Formula & Space group & Case & Theory & Result \\
\hline
Ca6Mg2P & Fm-3m & - & r2SCAN meta-GGA & electrons outside the atoms per formula unit 0.86 \\
AlNi4Si3 & R3, no. 146 & - & r2SCAN meta-GGA & interband ε2 (0.5 eV) 34; interband ε2 (0.75 eV) 34; interband ε2 (1 eV) 29; interband ε2 (1.25 eV) 31; interband ε2 (1.5 eV) 32; interband ε2 (2 eV) 26 \\
HfZrC & C2/m & - & r2SCAN meta-GGA & width of hyperbolic range 0.00 eV; mean interband ε2 from 800 to 2500 nm 25 \\
CoNa6Se4 & P63mc, no. 186 & - & r²SCAN shifted to the HSE06 gap & refractive index at long wavelengths 2.00; electronic permittivity 4.01; refractive index at 589 nm 2.11; birefringence at long wavelengths 0.004; birefringence at 589 nm 0.001; Abbe number 9.8 \\
HfZr2Se6 & P-3m1 & at 300 K & r²SCAN+rVV10 & lattice thermal conductivity within one 100 nm grain (a) 6.3 W/(m K); lattice thermal conductivity within one 100 nm grain (b) 6.3 W/(m K); lattice thermal conductivity within one 100 nm grain (c) 0.58 W/(m K) \\
Cu2ScAlO4 & R-3m & 1 + 1 superlattice & TASK & electron effective mass 0.69 m_e \\
C2WY & Pnma, no. 62 & - & r2SCAN meta-GGA & interband ε2 (3 eV) 13; interband ε2 (5 eV) 9.1 \\
IrRh2Zn3Zr3 & P-62m, no. 189 & - & r2SCAN meta-GGA & interband ε2 (3 eV) 18; interband ε2 (5 eV) 8.6 \\